Simulation summary

amorphous La2O3, Sc on La's site, mean over sites by HSE (remark: this method failed its lab check; a learned potential made the glass) => charge-state transition level (0/+1) referenced to the VBM 0.60 eV, charge-state transition level (0/+1) under the CBM 4.15 eV
dolomite-type MgSnB$_2$O$_6$, oxygen vacancy ($\mathrm{V_{O}}$) by r2SCAN with HSE06 band edges (remark: further charges may be stable) => charge-state transition level (0/+2) referenced to the VBM 2.83 eV, charge-state transition level (0/+2) under the CBM 3.01 eV
cubic strontium titanium oxide in Pm$\bar{3}$m, no. 221, hydrogen interstitial ($\mathrm{H_{i}}$) by DD-RSH-CAM (remark: The perfect crystal gains by a distortion that a defect or a carrier set off in another calculation, so it is probably unstable at 0 K, and these numbers are for the undistorted form) => charge-state transition level (0/+1) referenced to the VBM 3.80 eV
orthorhombic CuBSe$_2$ in Pna2$_1$, no. 33, substitutional chromium impurity at the copper site ($\mathrm{Cr_{Cu}}$) by HSE => charge-state transition level (0/+1) referenced to the VBM 0.55 eV, charge-state transition level (0/+1) under the CBM 2.06 eV
rhombohedral Au$_3$SbS$_3$ in R3c, no. 161, substitutional oxygen impurity at the sulfur site ($\mathrm{O_{S}}$) by r2SCAN with HSE06 band edges (remark: further charges may be stable) => charge-state transition level (−2/0) referenced to the VBM 1.97 eV, charge-state transition level (−2/0) under the CBM 0.04 eV
BaZn(BO3)F in P-6, O vacancy by DD-RSH-CAM (remark: further charges may be stable) => charge-state transition level (0/+2) referenced to the VBM 4.72 eV, charge-state transition level (0/+2) under the CBM 3.03 eV
defect chalcopyrite zinc aluminum telluride, substitutional magnesium impurity at the aluminum site ($\mathrm{Mg_{Al}}$), site multiplicity 2, Wyckoff letter b, coordinates 0, 0, 0.5 by HSE => charge-state transition level (−1/0) referenced to the VBM 0.09 eV, charge-state transition level (−1/0) under the CBM 2.35 eV
ZrO2 in Pca21, C on O's site, site 4a at 0.13 0.43 0.36 by DD-RSH-CAM (remark: further charges may be stable) => charge-state transition level (+3/+4) referenced to the VBM 3.20 eV, charge-state transition level (+3/+4) under the CBM 3.24 eV, charge-state transition level (+2/+3) referenced to the VBM 3.47 eV, charge-state transition level (+2/+3) under the CBM 2.97 eV, charge-state transition level (0/+2) referenced to the VBM 3.66 eV, charge-state transition level (0/+2) under the CBM 2.78 eV
tetragonal ordered Mg$_{0.2}$Cd$_{0.8}$Se in I$\bar{4}$, no. 82, substitutional lithium impurity at the magnesium site ($\mathrm{Li_{Mg}}$) by DD-RSH-CAM => charge-state transition level (−1/+1) referenced to the VBM 0.65 eV, charge-state transition level (−1/+1) under the CBM 1.86 eV
monoclinic Zn$_2$MgSe$_3$ in Cc, no. 9, substitutional iron impurity at the magnesium site ($\mathrm{Fe_{Mg}}$) by r2SCAN with HSE06 band edges => charge-state transition level (0/+1) referenced to the VBM 0.95 eV, charge-state transition level (0/+1) under the CBM 1.83 eV, charge-state transition level (−1/0) referenced to the VBM 2.67 eV, charge-state transition level (−1/0) under the CBM 0.11 eV
Ba3Sr3Sb2N2 in P63/mmc, O on Sb's site, site 2a at 0 0 0 by r2SCAN+rVV10 with HSE06 band edges (remark: further charges may be stable) => charge-state transition level (0/+1) referenced to the VBM 0.82 eV, charge-state transition level (0/+1) under the CBM 0.52 eV
orthorhombic SnAg$_2$TeS$_2$ in Imm2, no. 44, substitutional iron impurity at the tin site ($\mathrm{Fe_{Sn}}$) by r2SCAN+rVV10 with HSE06 band edges (remark: further charges may be stable) => charge-state transition level (−1/+1) referenced to the VBM 0.12 eV, charge-state transition level (−1/+1) under the CBM 0.82 eV